Calculated properties

compound, space group, theory, remark, total spin moment [μB per formula unit]
tetragonal Fe3Co3Mg2C2, #99, BLYP, another spin order may be lower, 5.09